## trigonal LiInGa2F8 [#147]
r²SCAN results
energy above hull: 122 meV/atom
cohesive energy: 4.06 eV/atom
density: 3.89 g/cm³

## triclinic RbNTeO3F4 [#2]
r²SCAN results
energy above hull: 0.0 meV/atom
cohesive energy: 3.66 eV/atom
density: 3.62 g/cm³
formation energy with spin-orbit coupling: -1.671 eV/atom

## orthorhombic LaAt2Br [#63]
r2SCAN+rVV10 results
energy above hull: 12 meV/atom
density: 6.74 g/cm³
formation energy with spin-orbit coupling: -1.653 eV/atom

## orthorhombic Sr2CaTe3 [#71]
r2SCAN+rVV10 results
energy above hull: 10 meV/atom
cohesive energy: 4.26 eV/atom
density: 4.68 g/cm³
formation energy with spin-orbit coupling: -1.983 eV/atom

## tetragonal Gd2Cu2O2TeS [#99]
r²SCAN results
energy above hull: 76 meV/atom
cohesive energy: 5.43 eV/atom
density: 7.64 g/cm³
formation energy with spin-orbit coupling: -2.087 eV/atom

## triclinic BaNiP2O7 [#2]
r2SCAN+U results
energy above hull: 0.0 meV/atom
density: 4.30 g/cm³

## tetragonal CeMg2H7 [#92]
r²SCAN results
energy above hull: 4 meV/atom
cohesive energy: 2.79 eV/atom
density: 3.50 g/cm³

## triclinic BaCu2SnSeS3 [#1]
r2SCAN+rVV10 results
energy above hull: 34 meV/atom
cohesive energy: 4.15 eV/atom
density: 4.78 g/cm³
formation energy with spin-orbit coupling: -0.915 eV/atom

## orthorhombic AlSbO4 [#30]
r²SCAN results
energy above hull: 34 meV/atom
cohesive energy: 5.20 eV/atom
density: 5.84 g/cm³
formation energy with spin-orbit coupling: -2.273 eV/atom

## monoclinic Tl3InS3 [#11]
r2SCAN+rVV10 results
energy above hull: 0.0 meV/atom
cohesive energy: 3.30 eV/atom
density: 7.37 g/cm³
formation energy with spin-orbit coupling: -0.544 eV/atom

## monoclinic Th3Sb2N2 [#12]
r²SCAN results
energy above hull: 0.0 meV/atom
cohesive energy: 6.26 eV/atom
density: 9.23 g/cm³
formation energy with spin-orbit coupling: -1.625 eV/atom

## triclinic C12H30N4O4 [#2]
r2SCAN+rVV10 results
energy above hull: 61 meV/atom
cohesive energy: 4.25 eV/atom
density: 1.29 g/cm³

## monoclinic KCuMoCl6 [#15]
r2SCAN+U+rVV10 results
energy above hull: 31 meV/atom
density: 2.88 g/cm³

## Rb2InWF6 [Fm-3m]
r2SCAN+U results
energy above hull: 173 meV/atom
density: 4.90 g/cm³

## Li3DyHo2Te6 [C2/m]
r2SCAN+rVV10 results
remark: 4f levels left out
energy above hull: 0.0 meV/atom
density: 6.30 g/cm³
formation energy with spin-orbit coupling: -1.506 eV/atom

## monoclinic Ge3AsP2 [#12]
r2SCAN+rVV10 results
energy above hull: 1 meV/atom
cohesive energy: 3.75 eV/atom
density: 4.41 g/cm³

## orthorhombic K2HI2O6Cl [#29]
r²SCAN results
energy above hull: 0.0 meV/atom
cohesive energy: 3.08 eV/atom
density: 3.64 g/cm³
formation energy with spin-orbit coupling: -0.997 eV/atom

## tetragonal RbAuH3 [#139]
r²SCAN results
energy above hull: 4 meV/atom
cohesive energy: 2.48 eV/atom
density: 5.85 g/cm³
formation energy with spin-orbit coupling: -0.252 eV/atom

## orthorhombic KPb2LaCl8 [#47]
r2SCAN+rVV10 results
energy above hull: 47 meV/atom
cohesive energy: 3.86 eV/atom
density: 4.27 g/cm³
formation energy with spin-orbit coupling: -1.985 eV/atom

## triclinic C15H19AgBrN3O [#2]
r2SCAN+rVV10 results
energy above hull: 200 meV/atom
cohesive energy: 4.65 eV/atom
density: 1.92 g/cm³

## La2NiMnO6 [Fm-3m]
r2SCAN+U results
energy above hull: 34 meV/atom
density: 7.05 g/cm³

## Na2In3GaBr6 [C2/m]
r2SCAN+rVV10 results
energy above hull: 82 meV/atom
cohesive energy: 2.84 eV/atom
density: 4.21 g/cm³

## perovskite DyGaO3
r²SCAN results
remark: 4f levels left out
energy above hull: 25 meV/atom
density: 8.51 g/cm³

## tetragonal Cu2CdCl4 [#111]
r²SCAN results
energy above hull: 68 meV/atom
cohesive energy: 2.88 eV/atom
density: 3.87 g/cm³